Computed values

Rb$_{8}$Sb$_{2}$Po [Immm, orthorhombic] by r2SCAN+rVV10 -> computed band gap 0.64 eV